Within r2SCAN+D3(BJ), NbWMoS₆ (space group Cm) is found to have a cell volume (Z = 2) of 328.3 Å³ and a volume per atom of 18.24 Å³.
Within r²SCAN, Ca₉O₂F₁₄ (space group P3̄) is found to have a cell volume (25 atoms) of 363.2 Å³.
Ru2BP (space group Pmn21) was studied in r²SCAN, where its cell volume equals 93.52 Å³ and its number of atoms in the cell equals 8.
ZnInAlS₄ (space group I4̄) was studied in r²SCAN, where its cell volume (Z = 2) equals 317.9 Å³.
Sn₃GePb₁₀ (space group R3m) was studied in SCAN+rVV10, where its cell volume (hexagonal axes) equals 1576 Å³ and its number of formula units Z equals 3.
orthorhombic stannous sulfide (space group Pnma) was studied in HSE06, where its cell volume equals 201.1 Å³ and its number of formula units Z equals 4.
Within GGA-PBEsol, GeTiO3 (space group Amm2) is found to have a cell volume of 119.9 Å³ and a number of formula units Z of 2.
Within r2SCAN+D3(BJ), Fr₂RhF₅ (space group P4/mmm) is found to have a cell volume (8 atoms) of 182.4 Å³.
Within SevenNet-l3i5 (machine-learned potential), Fe₂CoNi (space group I4/mmm) is found to have a cell volume of 87.22 Å³, a number of atoms in the cell of 8 and a volume per atom of 10.90 Å³.
InGa₃PAs₃ (space group Pm) was studied in GGA-PBEsol, where its cell volume equals 186.8 Å³ and its number of formula units Z equals 1.
NbGaGe (space group Cmcm) was studied in BEEF-vdW, where its cell volume (12 atoms) equals 200.6 Å³.
Within GGA-PBE, Bi2FeAlO6 (space group R3) is found to have a cell volume (hexagonal axes, Z = 3) of 368.4 Å³ and a volume per atom of 12.28 Å³.
Within HSE06+D3, Ag₂Nb(S₂)(P₂S₆) (space group Pnma) is found to have a cell volume of 2095 Å³ and a number of atoms in the cell of 104.
cadmium indium selenide (space group P4̄2m) was studied in r²SCAN, where its cell volume (7 atoms) equals 205.3 Å³.
Within r2SCAN+U, Co4Fe5Ge3O16 (space group Cm) is found to have a cell volume of 590.8 Å³ and a number of formula units Z of 2.
Within r2SCAN+U, nickelic oxide (space group R3̄) is found to have a cell volume (hexagonal axes, Z = 6) of 272.7 Å³.
Zn₃SiGe₂N₆ (space group C2/m) was studied in LDA, where its cell volume equals 214.8 Å³ and its number of formula units Z equals 2.
Y3InN (space group Pm-3m) was studied in GGA-PBE, where its cell volume (Z = 1) equals 112.0 Å³.
Within GGA-PBEsol, tetrapalladium sulfide (space group P4̄2₁c) is found to have a cell volume (10 atoms) of 144.2 Å³ and a volume per atom of 14.42 Å³.
CsBiCdTe₃ (space group Cmcm) was studied in r2SCAN+rVV10, where its cell volume (24 atoms) equals 902.4 Å³ and its volume per atom equals 37.60 Å³.
WCrTe4 (space group P-6m2) was studied in rev-vdW-DF2, where its cell volume (6 atoms) equals 153.2 Å³.
Within GGA-PBE, Li₂AgSb (space group F4̄3m) is found to have a cell volume (16 atoms) of 294.8 Å³.
Ba₂Sc₄Os₂SnGe (space group P4/nmm) was studied in GGA-PBEsol, where its cell volume equals 487.6 Å³ and its number of formula units Z equals 2.
Ca₅Cd₃O₈ (space group R3̄m) was studied in r2SCAN+rVV10, where its cell volume (hexagonal axes) equals 638.4 Å³, its number of formula units Z equals 3 and its volume per atom equals 13.30 Å³.